Simulation summary

| Formula | Space group | Case | experiment | Functional | Remark | Result |
|---|---|---|---|---|---|---|
| CoO14S2Sm2Te2 | P-1 | calculated at 300 K | - | r2SCAN+U | - | volumetric heat capacity at constant volume 2.08 MJ/(m³ K); cubic-to-harmonic force ratio in percent at classical thermal displacements 14 |
| LaMn2NSi | Cmcm | calculated at 300 K | - | r²SCAN | - | lattice thermal conductivity κL in the a direction 11 W/(m K); κL,b 9.6 W/(m K); κL,c 11 W/(m K) |
| CrV2Zn | P4/mmm | - | - | r²SCAN | - | formation energy 0.02 eV atom⁻¹ |
| Au4Yb | I4/m | - | - | r²SCAN | - | theoretical electronic band gap Eg with SOC included 0.00 eV |
| Be3Al2Si6O18 beryl | - | - | bulk modulus = 181 GPa (beryl, single crystal, 298 K, adiabatic) | MS2 | - | bulk modulus B0 185 GPa |
| Ga3In3S2Te4 | Cm | - | - | r2SCAN+D3(BJ) | - | lattice constant a 18.64 Å; lattice constant b 4.011 Å; cell parameter along the c axis 10.33 Å; density 5.068 g/cm³; average nearest-neighbor distance ⟨dNN⟩ 2.581 Å; angle between the a and c axes of the conventional cell 106.7 degrees |
| Zr4Co2Zn5 | P2/m | - | - | r²SCAN | - | second-order elastic constant C46 2.3 GPa |
| CaP2Sr | P-62m | - | - | r2SCAN+rVV10 | - | shear modulus 33.7 GPa; Young's modulus E 83.6 GPa; Poisson's coefficient ν 0.24; density 3.03 g/cm³; hydrostatic bulk modulus 53.8 GPa; Ranganathan–Ostoja-Starzewski anisotropy index 0.05 |
| FeGaHfRh | F-43m | - | - | r²SCAN | - | formation energy -0.55 eV atom⁻¹ |
| β-nickel monoaluminide | - | calculated at 600 K | - | r²SCAN | - | median MFP of heat-carrying phonons 18 nm; median group velocity of heat-carrying phonons 3.7 km s⁻¹; median lifetime of heat-carrying phonons 4.6 ps |
| NiPt2Ta | I4/mmm | - | - | EAM (force field) | doubtful: it relaxed to a cell whose proportions differ from the given one's by over 8%; without LO-TO splitting | top zone-centre optical mode 213 cm⁻¹ |
| O6PbSr2Zr | P2_1/c | Zr-site La, on 1 of 4 sublattice sites | - | r²SCAN | - | substitution energy E_sub 4.20 eV |